Calculated properties

At the r2SCAN+rVV10 level, a substitutionally disordered alloy of (BixEu1−x)2Te3 (x = 0.9585) (R-3m, no. 166) shows a mean nearest neighbour distances (Bi–Te) of 3.16 Å and a mean nearest neighbour distances (Eu–Te) of 3.19 Å. According to r2SCAN, a substitutionally disordered alloy of ZrxNb1−xO2 (x = 0.75) (P21/c, no. 14) has a mean nearest neighbour distances (Zr–O) of 2.16 Å and a mean nearest neighbour distances (Nb–O) of 2.13 Å.